Simulation summary

PET-OMAD-S (machine-learned potential) gives CaYGeH (P6̄m2) a bulk modulus of 55 GPa.